compound & space group & functional & remark & result \\
\hline
ordered Sn0.5Si0.25Ge0.25O2 & No. 119 & BLYP & - & volume of the unit cell (24 atoms) 291.8 Å³; volume per atom 12.16 Å³ \\
AsNbO4 & No. 52 & MACE-MPA-0 (machine-learned potential) & - & volume of the unit cell (Z = 4) 344.0 Å³ \\
BaSm2S4 & Pnma & r²SCAN+rVV10 & - & volume of the unit cell (Z = 4) 742.6 Å³ \\
Co2ZnSi & Cmmm & TM & - & volume of the unit cell 86.22 Å³; number of formula units Z 2; volume per atom 10.78 Å³ \\
Sc3CAs & No. 63 & BEEF-vdW & - & volume of the unit cell 348.6 Å³; number of atoms in the cell 20; volume per atom 17.43 Å³ \\
zincblende BP & No. 216 & PET-OMAD-S (machine-learned potential) & - & volume of the unit cell 92.28 Å³; number of atoms in the cell 8 \\
Li4BiSe2I3 & No. 160 & r²SCAN+D4 & - & volume of the unit cell (hexagonal axes, 60 atoms) 1730 Å³; volume per atom 28.83 Å³ \\
LiN3 & No. 166 & LDA & - & volume of the unit cell (hexagonal axes) 122.9 Å³; number of atoms in the cell 12; volume per atom 10.24 Å³ \\
Cs2Pb2BrCl5 & No. 8 & HSE & - & volume of the unit cell 718.7 Å³; number of formula units Z 2 \\
TiSiN2O & No. 9 & MACE-MPA-0+D3(BJ) (machine-learned potential) & doubtful: it relaxed to a cell whose proportions differ from the given one's by over 8% & volume of the unit cell (20 atoms) 267.7 Å³ \\
HfTiCuZn & No. 216 & r²SCAN & - & volume of the unit cell (Z = 4) 259.2 Å³ \\
ZrRuCoGa & No. 216 & LDA & - & volume of the unit cell (Z = 4) 223.8 Å³ \\
ordered Hf0.5Ti0.5NCl & No. 11 & SevenNet-0+D3(BJ) (machine-learned potential) & - & volume of the unit cell 213.6 Å³; number of atoms in the cell 12 \\
Pb5C3Ge2 & P3m1 & r²SCAN & - & volume of the unit cell (10 atoms) 239.4 Å³ \\
CsGeO6I & No. 149 & GGA-PBEsol & - & volume of the unit cell 150.8 Å³; number of formula units Z 1 \\
FrCsAgScCl6 & No. 216 & PBEsol+SOC & - & volume of the unit cell 1107 Å³; number of atoms in the cell 40 \\